Simulation summary

We ran r2SCAN+rVV10 on Ba3BiO3Cl3 (space group Pnma) (at 300 K) and found that its 3rd-order/2nd-order force ratio in percent for thermal displacements with classical statistics is 20, its four-phonon scattering as a percentage of all scattering of heat-carrying phonons is 9 and its percentage contribution of tunneling to thermal conductivity is 20.
When tetragonal BiOBr (on the r2SCAN+rVV10 structure) is calculated with an optimally tuned hybrid with spin-orbit coupling, the theoretical smallest direct band-gap energy E<sub>g</sub>,dir is 3.49 eV. Experimentally, BiOBr (P4/nmm) has a smallest direct gap of 3.0 eV (293 K, optical absorption).
When wurtz-stannite Cu<sub>2</sub>HgSiS<sub>4</sub>(110)/cuprite Cu<sub>2</sub>O(111) is calculated with r2SCAN+rVV10, the separation work is 0.98 J m⁻², the shortest film–substrate distance is 2.03 Å and the interfacial dipole is -0.08 eV.
When a Ta<sub>17</sub>Zn<sub>5</sub>(001) slab (space group P2/m) is calculated with r2SCAN (remark: on (001), next to Zn), the DFT-r2SCAN reaction barrier for H<sub>2</sub>O dissociation starting from the free molecule and clean surface is 0.43 eV, the DFT-r2SCAN reaction barrier for H<sub>2</sub>O dissociation from the adsorbed molecular precursor is 0.84 eV, the E<sub>TS</sub>(H<sub>2</sub>O dissociation, r²SCAN) is 0.43 eV and the H<sub>2</sub>O dissociated-state energy with the fragments next to each other (r2SCAN meta-GGA) is -0.83 eV.